Compound  Space group  Case  Functional  Remark  Result
ottemannite ditin trisulfide  -  at 600 K  r2SCAN+rVV10  -  lattice thermal conductivity (b) 2.2 W/(m K)
Ag3AuSe2  I4132  Sr on Ag's site, in the growth that favours it most  r2SCAN with HSE06 band edges  -  formation energy with Fermi level at valence band top (charge +1) 0.57 eV; formation energy with Fermi level at valence band top (charge 0) 1.45 eV
Ca2HfSnO6  P21/c  at 300 K  r2SCAN meta-GGA  -  frequency below which heat is carried in 100 nm grains (50%) 82 cm-1; frequency below which heat is carried in 100 nm grains (90%) 276 cm-1
Na2HoSbS4  P2/m  -  r2SCAN meta-GGA  4f levels left out  energy above hull 29 meV/atom; density 4.24 g/cm³; formation energy with spin-orbit coupling -1.445 eV/atom